First-principles data

compound; symmetry; case; theory; remark; result; experiment
rock-salt strontium oxide; Fm-3m; +0.75% biaxial strain in the (001) plane; PBEsol; -; lowest q = 0 optical phonon frequency ν_opt (minus sign if imaginary) 187.7 cm^-1; -
CdHgSeTe; R3m; -; PET-OMAD-S (machine-learned potential); -; lowest q = 0 optical phonon frequency ν_opt (minus sign if imaginary) 18.22 cm^-1; -
hcp Mg; P63/mmc; +1.5% biaxial strain in the (0001) plane; PBEsol; doubtful; lowest q = 0 optical phonon frequency ν_opt (minus sign if imaginary) 129.7 cm^-1; -
6H-silicon carbide; -; -0.8% uniaxial strain along [0001]; PBEsol; -; "lowest q = 0 optical phonon frequency ν_opt (minus sign if imaginary) 140.0 cm^-1; average lattice thermal conductivity at 300 K 369.4 W/m-K; in-plane (⊥ c) lattice thermal conductivity at 300 K 422.5 W/m-K; c-axis phonon thermal conductivity κ_ph at T = 300 K 263.2 W/m-K; lattice thermal conductivity (κ_xx + κ_yy + κ_zz)/3 at 300 K with one isotope per element 417.5 W/m-K"; unstrained SiC (6H, P63mc): thermal conductivity 4.9 W/(cm K) (300 K), thermal conductivity 490 W/(m K) (single crystal, in the basal plane, 300 K, high purity), thermal conductivity 273 W/(m K) (single crystal, along c, 300 K, semi-insulating)